Simulation summary

At the rVV10 level, VS₂ in R3̄m shows a unit cell volume (hexagonal axes) of 162.1 Å³ and a number of formula units Z of 3.
According to r2SCAN+rVV10, C₁₁H₉F₂N₃O in P1̄ has a unit cell volume of 496.6 Å³, a number of atoms in the cell of 52 and a volume per atom of 9.550 Å³.
According to PET-MAD-S 1.6 (machine-learned potential), TaTiNbMo₃ in P2/m has a unit cell volume of 199.2 Å³, a number of atoms in the cell of 12 and a volume per atom of 16.60 Å³.
According to r2SCAN+rVV10, Ta₂Co₃Si in P6₃/mmc has a unit cell volume (12 atoms) of 148.8 Å³ and a volume per atom of 12.40 Å³.
At the BLYP level, ZrMo₃N₄ in P2/m shows a unit cell volume of 88.98 Å³ and a number of atoms in the cell of 8.
According to PET-OMat-S (machine-learned potential), Co₂Pt₂Ni₃ in R3̄m has a unit cell volume (hexagonal axes) of 263.1 Å³, a number of atoms in the cell of 21 and a volume per atom of 12.53 Å³.
According to HSE, Al2VAsO8 in F-43m has a unit cell volume of 509.7 Å³, a number of atoms in the cell of 48 and a volume per atom of 10.62 Å³.
At the MACE-MPA-0 (machine-learned potential) level, Na₂PbSe₂O₈ in R3̄m shows a unit cell volume (hexagonal axes, 39 atoms) of 570.1 Å³ and a volume per atom of 14.62 Å³.
At the LDA+U level, C₄Cl₃CoO₄Si in R3 shows a unit cell volume (hexagonal axes, Z = 3) of 646.5 Å³.
At the HSE level, Cs₂CaCl₄ in I4/mmm shows a unit cell volume of 510.0 Å³ and a number of atoms in the cell of 14.
According to r²SCAN, Sc3PS2 in P-3m1 has a unit cell volume of 108.5 Å³ and a number of formula units Z of 1.
According to PET-OMat-S (machine-learned potential), SnCSi₁₄ in P4̄2m has a unit cell volume (16 atoms) of 313.3 Å³.
At the SevenNet-0 (machine-learned potential) level, Hf₂Zr₃N₅ in I4/mmm shows a unit cell volume of 241.1 Å³ and a number of atoms in the cell of 20.
At the PET-MAD-S 1.6 (machine-learned potential) level, anti-K2NiF4-type Ca₄As₂O shows a unit cell volume (14 atoms) of 315.9 Å³.
According to revPBE, Zn₅SeTe₄ in C2/m has a unit cell volume of 470.0 Å³, a number of atoms in the cell of 20 and a volume per atom of 23.50 Å³.
According to GGA-PBEsol, Ge3Si in P-4m2 has a unit cell volume of 88.06 Å³ and a number of formula units Z of 1.